Simulation summary

r2SCAN + spin-orbit coupling gives electrons as charge carriers in MgHg2CdTe4 (space group #121) (remark: The undoped crystal's own electrons and holes change the coefficient by 10 μV/K or more up to 10¹⁸ per cm³ at 900 K, and the second set's often at heavier doping and lower temperature too. Those values hang on the gap, and on giving electrons and holes the same relaxation time. r2SCAN usually makes a gap too narrow. HSE06 gives these bands a gap of 0.85 eV) a Seebeck coefficient at 600 K (doping 1e+18 per cm³) of -252 μV/K and a Seebeck coefficient at 600 K (doping 1e+19 per cm³) of -104 μV/K.

r2SCAN+rVV10 gives C8H6Br4 (space group #14) a nearest neighbours (C–H) of 1.08 Å, a nearest neighbours (C–C) of 1.38 Å and a nearest neighbours (C–Br) of 1.90 Å.

r2SCAN+rVV10 predicts that Y8P3Te4S (space group #166) has an absorption of a small sphere in water (400 to 700 nm) of 15 μm²/μm³ and an absorption of a small sphere in water (700 to 1350 nm) of 14 μm²/μm³.

r2SCAN predicts that BaNi2Al9 (space group P6/mmm) has an elastic constant (C11) of 149 GPa, an elastic constant (C12) of 67.9 GPa, an elastic constant (C13) of 42.5 GPa, an elastic constant (C33) of 169 GPa and an elastic constant (C44) of 62.5 GPa.

rev-vdW-DF2 gives AgBTe2 (space group C2/m) (remark: doubtful: it includes the strain energy of another functional's geometry) a formation energy of 0.13 eV/atom.

r2SCAN+rVV10 gives Ta3WSe8 (space group #8) a layer net moment of 0.97 μB per formula unit, a layer thickness between outermost nuclei of 3.40 Å, a layer strain when freed of 0.0 %, a layer spacing in the crystal of 6.48 Å and a shortest contact between layers of 3.64 Å.

HSE06 gives Y2CrSbO7 (space group #74) an electronic permittivity of 4.08, a refractive index of 2.02, a birefringence of 0.046, a reflectance below the gap of 0.114 and an electronic polarisability of 16.0 Å³ per formula unit.

r2SCAN+SOC gives Pb4Si7C (space group #156) a volume of 24.5 Å³/atom.

PBEsol predicts that SnGe2SiO8 (space group #12) has a formation energy of -1.95 eV/atom.

r2SCAN gives Sn-119 Mossbauer data on TiSnNbO6 (space group #163) an isomer shift against CaSnO3 or SnO2 (Sn) of 0.97 mm/s, a quadrupole splitting (Sn) of 0.10 mm/s, a field gradient Vzz (Sn) of -1.16 ×10²¹ V/m² and a field gradient's asymmetry (Sn) of 0.00.

PBEsol gives AuNi3In (space group #12) a mean distance from Au to its 15 nearest neighbours of 2.835 Å.

HSE06 + spin-orbit coupling gives electrons as charge carriers in Mg5ZnO6 (space group #12) a Seebeck coefficient at 600 K (doping 1e+18 per cm³) of -447 μV/K, a Seebeck coefficient at 600 K (doping 1e+19 per cm³) of -253 μV/K and a Seebeck coefficient at 600 K (doping 1e+20 per cm³) of -93 μV/K.

r2SCAN+rVV10 predicts that Fm-3m KCl(100) on I-42d AgGaTe2(110), fit 2 has a work of separation of 0.183 J/m², a shortest distance across of 2.34 Å and an interface dipole of -0.962 eV.

HSE06 predicts that Ca4N2ClI (space group R-3m) (-1.2% biaxial strain in the (11-20) plane) has a calculated smallest direct gap of 3.518 eV, an energy relative to the unstrained cell of 2.398 meV/atom and a mean in-plane stress, positive in tension of -1.563 GPa.

r2SCAN predicts that Cs3ZnF5 (space group #140) has a distance to the next valence band of 0.00 eV.

r2SCAN predicts that Ti2NbSnN (space group #63) has a wavelength (dip in reflectance) of 440 nm and a reflectance (dip in reflectance) of 44 %.

r2SCAN+rVV10 gives K3Rh2Cl9 (space group #194) a distance to the next valence band of 0.00 eV.

r2SCAN+rVV10 gives a neutral Te vacancy defect (VTe) (4-fold site) in NbCoTe2 (space group #156) (relative to the pure elements, supercell of 36 atoms) a formation energy of 2.64 eV.

PET-OMat-S (machine-learned potential) predicts that KN3 (space group #166) has a formation energy of -0.25 eV/atom. Measurements on KN3 (I4/mcm) find a formation enthalpy of -0.33 kcal/mol.

MS2 predicts that CeS (space group Fm-3m) (remark: in its own antiferromagnetic order) has a net magnetic moment of 0.00 μB/atom.

rev-vdW-DF2 predicts that NiSn4 (space group #152) (remark: doubtful: it includes the strain energy of another functional's geometry) has a formation energy of -0.11 eV/atom.

r2SCAN gives LaCu4Al (space group #65) a volume of 16.2 Å³/atom.

r2SCAN+rVV10 gives C2/m TaTe2(20-1) on top of Fm-3m HfC(100) a work of separation of 0.743 J/m², a shortest distance across of 3.04 Å and a contact potential of 0.767 eV.

r2SCAN50 predicts that WMoSe2S2 (space group #1) (remark: doubtful: it includes the strain energy of another functional's geometry) has an energy of mixing from WMoSe4 and WMoS4 in the Cm structure of 0.085 meV/atom.

r2SCAN gives MnCo (space group #221) (biaxially strained by +3.6% in the (110) plane) a lowest optical phonon at the zone centre (negative if imaginary) of 231.5 cm⁻¹.

r2SCAN+rVV10 with HSE06 band edges gives Mg at the Al position (MgAl) in chalcopyrite InAlAs2 (space group #122) (at the allowed chemical potentials that minimize its formation energy) a formation energy with Fermi level in mid gap of 0.42 eV.

r2SCAN predicts that Y2ZnO4 (space group #12) has a nearest neighbours (Zn–O) of 1.83 Å and a nearest neighbours (Y–O) of 2.22 Å.

r2SCAN, against HSE06's band edges predicts that H in an interstitial position (H_i) in La3RhO6 (space group #148) has a defect's donor level, below the conduction-band bottom of 1.35 eV, a defect's deepest level, from the nearer band edge of 1.35 eV, a defect's acceptor level, above the valence-band top of 2.49 eV and a formation energy of interstitial H⁺ at the valence-band top of -0.74 eV.

r2SCAN gives SrLaNi4Si2 (space group #187) a states at the Fermi level of 0.59 per eV per atom.

r2SCAN+rVV10 gives Tl4Ce3YS8 (space group #166) (temp. 300 K) a lattice thermal conductivity of 1.4 W/(m K), an isotopically pure lattice thermal conductivity of 1.4 W/(m K), a lattice thermal conductivity in 100 nm grains of 1.1 W/(m K), a lattice thermal diffusivity of 0.99 mm²/s, an isochoric heat capacity of 1.44 MJ/(m³ K) and a heat capacity weighted anharmonic linewidth percent of frequency of 3.2.

PBEsol predicts that Rb2SF4Br2 (space group #139) (with the lattice vectors of Rb2SeF4Br2) has a lowest optical phonon at the zone centre (negative if imaginary) of 36.23 cm⁻¹, a mean electronic relative permittivity of 3.397 and a long-wavelength refractive index (mean over directions) of 1.843.

SevenNet-0 (machine-learned potential) predicts that Al3Se3S (space group #166) has a lowest optical phonon at the zone centre (negative if imaginary) of 70.01 cm⁻¹.